Computed values

compound, symmetry, theory, result
CaAlSiN3, P21, r2SCAN, "C_V,m at 50 K 6.6 J/(mol K); C_V,m at 100 K 27.6 J/(mol K); C_V,m at 200 K 67.8 J/(mol K); C_V,m at 298 K 95.4 J/(mol K); C_V,m at 600 K 130.8 J/(mol K); C_V,m at 1000 K 142.2 J/(mol K)"
Zr2TaCu6, "P6/mmm, no. 191", r2SCAN, energy above the convex hull 74 meV/atom; cohesive energy of the solid 4.83 eV/atom; DOS at the Fermi level 0.43 per eV per atom; unrenormalised electronic heat capacity coefficient 9.09 mJ/(mol K²); D_calc 9.55 g cm⁻³; energy of formation including the spin-orbit interaction -0.085 eV/atom
CrPd6Sn, P4/mmm, r2SCAN, energy above the convex hull 21 meV/atom; cohesive energy of the solid 4.23 eV/atom; DOS at the Fermi level 0.89 per eV per atom; unrenormalised electronic heat capacity coefficient 16.72 mJ/(mol K²); D_calc 10.91 g cm⁻³; energy of formation including the spin-orbit interaction -0.306 eV/atom
Sr2LaAl2O7, "I4/mmm, no. 139", r2SCAN, energy above the convex hull 36 meV/atom; cohesive energy of the solid 6.09 eV/atom; DOS at the Fermi level 0.46 per eV per atom; unrenormalised electronic heat capacity coefficient 12.8 mJ/(mol K²); D_calc 5.53 g cm⁻³